First-principles data

Li8GeO6 (P63cm)
functional: r2SCAN meta-GGA
electron band mass: 0.64 m0

K2AuAs (Cmcm)
functional: r2SCAN+rVV10
electron band mass: 0.31 m0

Bi1 Cr1 O4 (Cmcm)
functional: r2SCAN+U
electron band mass: 5.00 m0

Ba2 La1 O6 Sb1 (Fm-3m), on the lattice of Ba2DySbO6
functional: r2SCAN meta-GGA
electron band mass: 0.54 m0

Ca1 Ga1 Sb1 (Pnma)
functional: r2SCAN+rVV10
electron band mass: 0.74 m0

Lu1 Nb1 O4 (F-43m)
functional: DFT (PBEsol)
electron band mass: 1.07 m0

C4 Cu1 Ga1 N3 P1 (R3m)
functional: DFT-LDA
remark: doubtful
electron band mass: 1.94 m0

Ba2MgV2Si4O14 (P1)
functional: r2SCAN+U
electron band mass: 37.00 m0

C2Cl6Se (P21/m), at 3 GPa
functional: rev-vdW-DF2
electron band mass: 1.29 m0

Ag1 I1 O6 Pd1 (P-31c)
functional: r2SCAN meta-GGA
electron band mass: 1.40 m0

MgBeZn2O4 (I-42m)
functional: r2SCAN meta-GGA
electron band mass: 0.32 m0

Ba1 Bi1 Na1 (F-43m)
functional: PBEsol+D3(BJ)
electron band mass: 0.16 m0